lanthanum manganese copper phosphide La$_{2}$Mn$_{3}$Cu$_{9}$P$_{7}$ in P$\bar{6}$ | DFT (r2SCAN) | mean Bader effective charge Q$_{B}$ of La 1.58 e | mean Bader effective charge Q$_{B}$ of Mn 0.99 e | mean Bader effective charge Q$_{B}$ of Cu 0.18 e | mean Bader effective charge Q$_{B}$ of P -1.10 e
palladium gold bismuth antimonide Pd$_{3}$AuBi$_{2}$Sb$_{6}$ in R$\bar{3}$ | DFT (r2SCAN) | mean Bader effective charge Q$_{B}$ of Pd -0.53 e | mean Bader effective charge Q$_{B}$ of Au -0.67 e | mean Bader effective charge Q$_{B}$ of Bi 0.33 e | mean Bader effective charge Q$_{B}$ of Sb 0.27 e